{"formula": "alpha-indium monochloride", "xc": "PET-OMATPES (a learned potential that was trained on r2SCAN), at its own relaxed structure and not DFT's", "volume of the unit cell (64 atoms) [Å³]": 1893}